DFT results

At the r2SCAN level, MgScCu2 (P6_3/mmc, no. 194) (in the unit cell of MgLaCu2) (remark: doubtful: it relaxed to a cell whose proportions differ from the given one's by over 8%) shows an average DOS within approximately ±0.2 eV of the Fermi level of 0.720 states/eV per atom.
At the r2SCAN level, D019 Ni3In shows an average DOS within approximately ±0.2 eV of the Fermi level of 0.845 states/eV per atom, a spin polarization around the Fermi energy of -60.90 %, a G_VRH of 63.40 GPa, a Hill Young's modulus E_H of 168.9 GPa, an elastic stiffness constant C11 of 245.0 GPa and an elastic stiffness constant C12 of 132.2 GPa.
At the LDA level, WMo (Cmme) shows an average DOS within approximately ±0.2 eV of the Fermi level of 0.570 states/eV per atom and a mean magnitude of the group velocity on the Fermi surface of 7.106 10⁵ m/s.
According to OFR2, ZrTaW2Si2 (Fmm2, no. 42) has an average DOS within approximately ±0.2 eV of the Fermi level of 0.749 states/eV per atom.
According to PBEsol, YSe2 (P4_2/mnm, no. 136) has an average DOS within approximately ±0.2 eV of the Fermi level of 1.129 states/eV per atom.
At the LDA level, MgZrPdGa (F-43m, no. 216) shows an average DOS within approximately ±0.2 eV of the Fermi level of 0.412 states/eV per atom and a mean magnitude of the group velocity on the Fermi surface of 5.525 10⁵ m/s.
At the PBEsol level, CaFeC (P4/nmm, no. 129) shows an average DOS within approximately ±0.2 eV of the Fermi level of 0.631 states/eV per atom.
According to PBEsol, Ni3Fe2Co2 (Imm2, no. 44) has an average DOS within approximately ±0.2 eV of the Fermi level of 0.918 states/eV per atom, a spin polarization around the Fermi energy of -60.71 % and a highest spin moment of any atom of 2.600 μ_B.
According to r2SCAN, Ca8Co (Fm-3m, no. 225) (+1.5% strain along the [110] axis, no transverse cell relaxation) (remark: doubtful) has an average DOS within approximately ±0.2 eV of the Fermi level of 0.756 states/eV per atom.
According to LDA (VWN), Li2Ga (Cmcm, no. 63) (uniaxially strained by +1% along [010]) has an average DOS within approximately ±0.2 eV of the Fermi level of 0.239 states/eV per atom.
At the HSE06 level, a (0001)-oriented Mg3La surface (P6_3/mmc, no. 194) (5.2-Å-thick slab) shows an average DOS within approximately ±0.2 eV of the Fermi level of 0.872 states/eV per atom.
At the PBEsol+SOC level, Mn6InGaC2 (Fm-3m, no. 225) (uniaxially strained by -2% along [001]) shows an average DOS within approximately ±0.2 eV of the Fermi level of 1.210 states/eV per atom, a highest spin moment of any atom of 2.490 μ_B and a maximum absolute site-resolved orbital moment m_orb of 0.046 μ_B.
According to BEEF-vdW, Pt5Ge (C2/m, no. 12) has an average DOS within approximately ±0.2 eV of the Fermi level of 0.673 states/eV per atom.
According to SG4, Hf2MoGe2 (P4/mbm, no. 127) has an average DOS within approximately ±0.2 eV of the Fermi level of 0.283 states/eV per atom.
According to PBEsol, YRhNi (Imma) has an average DOS within approximately ±0.2 eV of the Fermi level of 0.875 states/eV per atom, a G_VRH of 55.98 GPa, a Hill Young's modulus E_H of 149.7 GPa, a direction-averaged Drude plasma frequency of 3.789 eV, a ρ × λ (directional average) of 11.31 10⁻¹⁶ Ω m² and a Hill-averaged Poisson ratio of 0.337.
According to PBEsol, BaCaMg (I4mm, no. 107) has an average DOS within approximately ±0.2 eV of the Fermi level of 1.067 states/eV per atom, a mean magnitude of the group velocity on the Fermi surface of 3.246 10⁵ m/s, a G_VRH of 10.30 GPa, a Hill Young's modulus E_H of 25.75 GPa, an elastic stiffness constant C11 of 25.20 GPa and an elastic stiffness constant C12 of 11.00 GPa.
According to r2SCAN, GeV2C2Sn (I-4m2, no. 119) has an average DOS within approximately ±0.2 eV of the Fermi level of 0.592 states/eV per atom, a spin polarization around the Fermi energy of 66.82 % and a highest spin moment of any atom of 1.430 μ_B.
According to MN15-L, ScNiGa (P-62m, no. 189) (remark: doubtful) has an average DOS within approximately ±0.2 eV of the Fermi level of 0.669 states/eV per atom.
At the LDA level, ScAlSi (I4/mmm, no. 139) (in the unit cell of ScAlGe) shows an average DOS within approximately ±0.2 eV of the Fermi level of 0.421 states/eV per atom.
At the LDA level, SnGe2 (P-3m1) shows an average DOS within approximately ±0.2 eV of the Fermi level of 0.038 states/eV per atom.
According to LDA, Lu3TlC (Pm-3m, no. 221) (in the unit cell of La3TlC) has an average DOS within approximately ±0.2 eV of the Fermi level of 0.160 states/eV per atom.
At the HISS+SOC level, Rh4AgLi (Pmmm, no. 47) shows an average DOS within approximately ±0.2 eV of the Fermi level of 0.532 states/eV per atom.
According to WC, BaGe2 (P6/mmm) (on the lattice of BaSi2) has an average DOS within approximately ±0.2 eV of the Fermi level of 0.598 states/eV per atom and a mean magnitude of the group velocity on the Fermi surface of 5.761 10⁵ m/s.
At the PBEsol level, La2Au3Al4Ge (P-4m2) (-3% uniaxial strain along [100]) shows an average DOS within approximately ±0.2 eV of the Fermi level of 0.383 states/eV per atom, a total energy per atom referenced to zero strain of 5.460 meV per atom and a σ (uniaxial, tension positive) of -3.109 GPa.